Calculated properties

Calculations on Y4TaN5 in I4 with r2SCAN yield a unit cell volume (20 atoms) of 273.8 Å³. With PBEsol, we obtain for IrAuGe$_{2}$ in No. 31 a unit-cell volume (Z = 2) of 133.0 Å³ and a volume per atom of 16.62 Å³. With r2SCAN, we obtain for Cs3IrF6 in P-1 a cell volume of 419.4 Å³, a number of atoms in the cell of 20 and a volume per atom of 20.97 Å³. With OFR2, we obtain for Pt$_{3}$Ag$_{5}$ in No. 166 a unit cell volume (hexagonal axes) of 382.8 Å³, a number of formula units Z of 3 and a volume per atom of 15.95 Å³. Calculations on Mg6ZnAlSbTe7 in Pmn21 with r²SCAN+rVV10 yield a conventional cell volume (32 atoms) of 1029 Å³ and a volume per atom of 32.15 Å³. Calculations on Ta$_{3}$Mo$_{5}$ in No. 5 with r2SCAN yield a volume of the conventional unit cell (Z = 2) of 262.5 Å³ and a volume per atom of 16.40 Å³. Calculations on Sr$_{2}$PuCl$_{8}$ in No. 12 with r²SCAN+U yield a unit cell volume (22 atoms) of 654.5 Å³. With r²SCAN+rVV10, we obtain for NaTbSe2 in R-3m a unit cell volume (hexagonal axes) of 303.0 Å³ and a number of formula units Z of 3.